{"formula": "Rh2B", "sg": "Pnma, no. 62", "xc": "DFT (r2SCAN)", "free-carrier plasma energy without interband screening [eV]": 3.28, "lowest principal unscreened plasma frequency [eV]": 2.96, "plasmonic figure of merit −ε′/ε″ at 633 nm": 0.24, "solar absorptance of an opaque sample [%]": 36, "luminous transmittance of a 10 nm thick film [%]": 18, "absorptive part ε2 of the interband dielectric function averaged from 800 to 2500 nm": 56}
{"formula": "Mg2SnGeO6", "sg": "Amm2, no. 38", "case": "2 + 2 superlattice", "xc": "revM11", "median photon energy hν for optical transitions [eV]": 18.41}
{"formula": "Y5CS4", "sg": "I4/mmm, no. 139", "xc": "DFT (r2SCAN)", "K0 [GPa]": 98}
{"formula": "Sr2Zn4Ge3Si", "sg": "P-4m2, no. 115", "xc": "DFT (r2SCAN)", "volume per atom [Å³ per atom]": 19.9}